KNaGdTaO<sub>5</sub>(1 0 0) surface (P4/nmm, No. 129), film thickness 8.5 Å; r²SCAN; E<sub>surf</sub> 0.8 J m-2